Simulation summary

- monoclinic As<sub>2</sub>Se<sub>3</sub> (P2<sub>1</sub>/c): DFT-HSE06 theoretical band gap 2.0 eV [lab value: band gap 1.8 eV]
- cubic Cs<sub>2</sub>NaMoF<sub>6</sub> (Fm-3m): DFT-PBEsol (remark: without LO-TO splitting) maximum zone-center phonon frequency (no LO-TO splitting) 506 1/cm
- hexagonal Hf<sub>4</sub>MgC<sub>2</sub>As (P-6m2): PET-OMat-S (machine-learned potential) C44 48.53 GPa, Poisson's ratio (Hill) 0.264, polycrystalline longitudinal elastic wave velocity v<sub>l</sub> 4.543 km/s, transverse elastic wave velocity in the polycrystal 2.573 km/s, θ<sub>D</sub> from the mean sound velocity 330.5 K
- orthorhombic Ca<sub>3</sub>Ga<sub>8</sub>Al<sub>3</sub> (Immm): DFT-r2SCAN ΔE<sub>f</sub> -0.4 eV/atom
- tetragonal ZrMnRh<sub>4</sub>Zn<sub>2</sub> (P4/mmm): DFT-r2SCAN theoretical band gap 0.0 eV
- C12H11ClN4O2 (P-1): r²SCAN+rVV10 N 2p orbital occupancy per atom 3.1, VBM-referenced center of mass of the occupied N 2p partial DOS -5.01 eV, Cl 3p orbital occupancy per atom 5.1, VBM-referenced center of mass of the occupied Cl 3p partial DOS -3.22 eV
- monoclinic ZrSnSi<sub>2</sub>O<sub>7</sub> (C2): DFT-r2SCAN VB1–VB2 splitting 1.73 eV
- (100)-oriented tetragonal VWRu surface (P4/nmm), 7.6 Å film: DFT-r2SCAN near-Fermi-level density of states (DOS, window half-width ≈ 0.2 eV) 0.904 states/eV per atom
- tetragonal YRhBi<sub>2</sub> (P4/nmm): r²SCAN+rVV10 ε<sub>2</sub> at 0.5 eV excluding the intraband (Drude) term 87, ε<sub>2</sub> at 0.75 eV excluding the intraband (Drude) term 65, ε<sub>2</sub> at 1 eV excluding the intraband (Drude) term 34, ε<sub>2</sub> at 1.25 eV excluding the intraband (Drude) term 20, ε<sub>2</sub> at 1.5 eV excluding the intraband (Drude) term 15, ε<sub>2</sub> at 2 eV excluding the intraband (Drude) term 12
- InSn4As5 (R3m): r²SCAN+rVV10 ΔE<sub>f</sub> 0.0 eV/atom
- monoclinic IrBiP (P2<sub>1</sub>/c): r²SCAN shifted to the HSE06 gap long-wavelength refractive index 5.03, ion-clamped dielectric constant 25.3, n(589 nm) 4.77, Δn (long-wavelength limit) 0.797, optical anisotropy Δn (589 nm) 0.951, absorption threshold for vertical transitions at α = 1 μm⁻¹ 0.69 eV
- cubic Ba<sub>27</sub>O<sub>26</sub>Se (Fm-3m), no spin: r²SCAN0 ΔE<sub>f</sub> -2.7 eV/atom
- Nd2InGe2 (P4/mbm): DFT-r2SCAN zz component of the In electric-field-gradient tensor in its principal axis system -8.87 ×10²¹ V/m², In quadrupolar asymmetry parameter η<sub>Q</sub> 0.00, absolute value of eQV_zz/h at the indium nucleus 165 MHz, highest ν<sub>NQR</sub>(In) 27.6 MHz, zz component of the Ge electric-field-gradient tensor in its principal axis system -11.0 ×10²¹ V/m², Ge quadrupolar asymmetry parameter η<sub>Q</sub> 0.09
- Ba2Pd6ZnGe (C2/m): DFT-r2SCAN zz component of the Ba electric-field-gradient tensor in its principal axis system 1.85 ×10²¹ V/m², Ba quadrupolar asymmetry parameter η<sub>Q</sub> 0.88, absolute value of eQV_zz/h at the barium nucleus 10.5 MHz, highest ν<sub>NQR</sub>(Ba) 5.91 MHz, zz component of the Zn electric-field-gradient tensor in its principal axis system -10.6 ×10²¹ V/m², Zn quadrupolar asymmetry parameter η<sub>Q</sub> 0.23
- rhombohedral FeCo<sub>3</sub>Pd<sub>3</sub> (R3m): EAM (force field) C44 52.46 GPa, Poisson's ratio (Hill) 0.352, polycrystalline longitudinal elastic wave velocity v<sub>l</sub> 5.064 km/s, transverse elastic wave velocity in the polycrystal 2.420 km/s, θ<sub>D</sub> from the mean sound velocity 344.6 K
- tetragonal AgCu<sub>2</sub>SbSe<sub>4</sub> (I-42m), at 300 K: DFT-r2SCAN 50% quantile of the κ<sub>L</sub>-weighted phonon frequency distribution for a 100 nm grain size 35 1/cm, 90% quantile of the κ<sub>L</sub>-weighted phonon frequency distribution for a 100 nm grain size 89 1/cm
- NaSrBr2Cl (Cmcm): r²SCAN+rVV10 mean net atomic charge of Na from Bader analysis 0.88 e, mean net atomic charge of Sr from Bader analysis 1.61 e, mean net atomic charge of Br from Bader analysis -0.82 e, mean net atomic charge of Cl from Bader analysis -0.84 e
- CaAgZn2 (Cmcm): DFT-r2SCAN zz component of the Zn electric-field-gradient tensor in its principal axis system -2.20 ×10²¹ V/m², Zn quadrupolar asymmetry parameter η<sub>Q</sub> 0.80, absolute value of eQV_zz/h at the zinc nucleus 6.48 MHz, highest ν<sub>NQR</sub>(Zn) 1.77 MHz
- monoclinic YBi<sub>3</sub>Se<sub>6</sub> (P2<sub>1</sub>/m): r²SCAN shifted to the HSE06 gap with spin–orbit coupling theoretical optical absorption onset relative to E<sub>g</sub> 0.26 eV, absorption threshold for vertical transitions at α = 10 μm⁻¹ 1.60 eV, direct optical absorption coefficient α at λ = 589 nm 25 per μm, theoretical maximum power conversion efficiency of a 0.5 μm thick solar cell from direct absorption 19.8 %
- CrPt3 (I4/mmm), spins alternating (110) planes: MVS near-Fermi-level density of states (DOS, window half-width ≈ 0.4 eV) 0.985 states/eV per atom, largest atomic spin magnetic moment 3.389 μ_B [lab value: CrPt3 (Pm-3m): ordered moment 2.22 μB (for Cr, 300 K, ordered alloy)]
- tetragonal TiCr<sub>5</sub>Ga<sub>2</sub> (P-4m2): optB88-vdW (remark: doubtful: it includes the strain energy of another functional's geometry) ΔE<sub>f</sub> -0.1 eV/atom
- cubic Cs<sub>2</sub>Te (Fm-3m): r²SCAN+rVV10 modulus of rigidity 4 GPa, Young's modulus 10 GPa
- 2H-AlN, B<sub>Al</sub>–Mg<sub>Al</sub>: DFT-HSE06 (remark: shallow levels aren't counted) highest thermodynamically stable charge state 1 e, lowest stable charge state q<sub>min</sub> -1 e
- GeSiO4 (P3121), Cl on O's site, site 6c at 0.13 0.72 0.79: r²SCAN with HSE06 band edges (+/0) defect level above the top of the valence band 4.64 eV, (+/0) defect level below the bottom of the conduction band 1.86 eV, (0/-) defect level above the top of the valence band 4.89 eV, (0/-) defect level below the bottom of the conduction band 1.61 eV
- GaAs (100) with a NbCrN overlayer: DFT-r2SCAN areal energy density of the interface 0.56 J m⁻²
- orthorhombic GdYScSbO<sub>7</sub> (Imma): DFT-r2SCAN m*<sub>DOS</sub> (electrons) 0.59 m₀, N<sub>C</sub> (300 K) 1.1e+19 cm⁻³, splitting between the lowest CB and the next like-spin CB 0.66 eV, hole effective mass 1.3 m₀, hole DOS mass m<sub>dh</sub> 1.6 m₀, 300 K effective density of valence-band states N<sub>V</sub> 5.2e+19 cm⁻³
- monoclinic TaSe<sub>2</sub> (Pm): r²SCAN+rVV10 stiffness matrix element C<sub>44</sub> 12.1 GPa, stiffness matrix element C<sub>55</sub> 12.0 GPa, stiffness matrix element C<sub>66</sub> 60.1 GPa, stiffness matrix element C<sub>15</sub> -3.0 GPa, stiffness matrix element C<sub>25</sub> 2.8 GPa, stiffness matrix element C<sub>35</sub> 0.2 GPa
- trigonal Rb<sub>3</sub>AgPu<sub>2</sub>O<sub>9</sub> (P-3m1): DFT-r2SCAN E<sub>hull</sub> 38 meV atom⁻¹, energy of cohesion 4.57 eV/atom, ρ 6.94 g/cc, ΔH<sub>f</sub> (incl. SOC) -2.170 eV/atom
- rhombohedral MnPt<sub>3</sub>Se<sub>8</sub> (R-3m): r²SCAN+rVV10 average atomic basin volume of manganese from Bader analysis 10.4 Å^3, average atomic basin volume of platinum from Bader analysis 17.4 Å^3, average atomic basin volume of selenium from Bader analysis 25.9 Å^3
- orthorhombic BeZn<sub>2</sub>O<sub>3</sub> (Imm2): PET-MAD-S 1.6 (machine-learned potential) orientation-averaged phonon thermal conductivity at 300 K 24.25 W m-1 K-1, orientation-averaged phonon thermal conductivity at 300 K for isotopically pure material 26.66 W m-1 K-1
- (116)-oriented tetragonal Hf<sub>2</sub>Pt<sub>3</sub> surface (I4/mmm): DFT-r2SCAN workfunction 3.8 eV
- orthorhombic In<sub>5</sub>AlSb<sub>6</sub> (C222): DFT-r2SCAN theoretical band gap 0.3 eV